First-principles data

When hexagonal HfZrPt<sub>6</sub> (P6<sub>3</sub>/mmc, no. 194) is calculated with r2SCAN, the conventional cell volume is 258.9 Å³ and the number of formula units Z is 2.